Simulation summary

Calculations on orthorhombic BaSi2 (Pnma) with LAK yield a volume of the conventional unit cell of 728.9 Å³, a number of formula units Z of 8 and a volume per atom of 30.37 Å³.
Calculations on monoclinic Ba3Ru2O10 (No. 8) with DFT-r2SCAN yield a cell volume V of 1639 Å³, a number of atoms in the cell of 90 and a volume per atom of 18.21 Å³.
Calculations on orthorhombic WMoTe4 (No. 31) with DFT-r2SCAN yield a unit-cell volume of 332.3 Å³, a number of formula units Z of 2 and a volume per atom of 27.69 Å³.
Calculations on SiSe2 (I-42d) with DFT-r2SCAN yield a unit cell volume of 317.1 Å³ and a number of atoms in the cell of 12.
With rev-vdW-DF2, we obtain for rhombohedral CrMnCl3Br3 (No. 146) a unit cell volume (hexagonal axes, 24 atoms) of 584.0 Å³.
With PBE+D4, we obtain for simple cubic Bi a volume of the conventional unit cell of 33.80 Å³ and a number of atoms in the cell of 1.
Calculations on Ti2Pd4Zn (I4/mmm) with DFT-r2SCAN yield a unit-cell volume of 210.0 Å³ and a number of atoms in the cell of 14.
With DFT-PBEsol, we obtain for orthorhombic W2MoS6O3 (No. 65) a volume of the unit cell of 542.0 Å³ and a number of formula units Z of 2.